Calculated properties

Formula, Symmetry, Functional, Heat capacity at constant volume (50 K) [J/(mol K)], Heat capacity at constant volume (100 K) [J/(mol K)], Heat capacity at constant volume (200 K) [J/(mol K)], Heat capacity at constant volume (298 K) [J/(mol K)], Heat capacity at constant volume (600 K) [J/(mol K)], Heat capacity at constant volume (1000 K) [J/(mol K)]
orthorhombic HfGeS4, No. 36, r²SCAN+rVV10, 29.4, 73.2, 118.2, 133.2, 145.2, 148.2
tetragonal CuCrSbO6, No. 102, r²SCAN+U, 13.5, 54.0, 124.2, 163.8, 205.2, 216.9